Computed values

We ran r2SCAN meta-GGA on the (103) surface of CaMnFeP2 (I-4m2) (ending in Mn over P and, on the other side, ending in Fe over P) and found that its average surface energy is 0.71 J/m² and its average of the principal surface stresses (mean of both faces, tension positive) is 0.8 N/m.
When NbMoPt6Zn4 (I4/mmm) is calculated with DFT-LDA, the N(E) within ~0.4 eV of E_F is 0.414 states/eV per atom.
We ran r²SCAN+rVV10 on the tetragonal ZrO2 (001)/hexagonal LaSeF (10-10) interface and found that its W_sep is 1.09 J/m², its minimum interfacial distance is 2.02 angstrom and its interfacial dipole energy is 0.585 eV.
When RbAg3Te2 (P-3m1) is calculated with HSE06 hybrid DFT (remark: without LO-TO splitting), the top zone-centre optical mode is 220 cm-1.
When kesterite copper zinc germanium sulfide (I-4) is calculated with r2SCAN meta-GGA, the single-crystal elastic constant C16 is -0.5 GPa.
When K2Li2CeSe4 (C2/m) is calculated with HSE06 hybrid DFT, the calculated band-gap energy is 1.83 eV.
We ran r2SCAN meta-GGA on the (100) surface of MgGaAlGeAs4 (I-4) and found that its specific surface energy is 1.00 J/m².
We ran r²SCAN with HSE06 band edges on Fe at an interstitial site (Fe_i) in Ge (germanium) (remark: further charges may be stable) and found that its zero-phonon line energy E_ZPL for capture of a hole by the defect with charge 0 is 0.46 eV, its relaxation energy for hole capture in charge state 0 is 0.20 eV, its ⟨ħω⟩ (h⁺ capture, initial q = 0) is 25 meV and its PL peak position for radiative hole capture by the 0 charge state is 0.26 eV.
We ran r²SCAN+U on Sr2MnSn2O8 (C2/m) (at 600 K) and found that its lattice thermal conductivity is 4.7 W/m-K, its isotopically pure lattice thermal conductivity is 4.7 W/m-K, its lattice thermal conductivity including grain-boundary scattering (100 nm grains) is 3.2 W/m-K, its lattice heat diffusivity is 1.7 mm²/s, its isochoric volumetric heat capacity is 2.76 MJ/(m³ K) and its heat-capacity-weighted anharmonic phonon linewidth as a percentage of frequency is 2.9.
We ran r2SCAN meta-GGA on LaScPt2Ga (I-4m2) and found that its imaginary dielectric function ε_2 (interband only) at 3 eV is 10 and its imaginary dielectric function ε_2 (interband only) at 5 eV is 7.5.
We ran r²SCAN+rVV10 on C11H13N5O4 (P21) and found that its C 2p PDOS per atom integrated over occupied states is 2.4, its band center ε_2p − E_VBM of occupied C states is -5.67 eV, its H 1s PDOS per atom integrated over occupied states is 0.6, its band center ε_1s − E_VBM of occupied H states is -6.10 eV, its O 2p PDOS per atom integrated over occupied states is 4.6 and its band center ε_2p − E_VBM of occupied O states is -3.88 eV.
When NaBaAlH6 (F-43m) is calculated with rSCAN, the harmonic mean of the directional hole effective masses is 0.726 m_e.
We ran rev-vdW-DF2 on Zr2TiS4Se2 (P3m1) and found that its ΔH_f is -1.48 eV atom⁻¹.
When RaHf(PO4)2 (C2/m) is calculated with r2SCAN meta-GGA, the electron effective mass along the b axis is 0.76 m_e, the electron m* at 15° relative to the a–b plane normal is 0.93 m_e and the electron effective mass at 15° from the a axis is 1.6 m_e.
When WAl5 (P6322) is calculated with r2SCAN meta-GGA, the ρ_a(300 K) is 9.7 micro-ohm cm and the ρ (I ∥ c) at 300 K is 14 micro-ohm cm.
We ran r2SCAN meta-GGA on CaMg2Ag2 (I4/mmm) and found that its reflectivity (450 nm) is 73 %, its reflectivity (550 nm) is 85 %, its reflectivity (633 nm) is 87 % and its reflectivity (650 nm) is 87 %.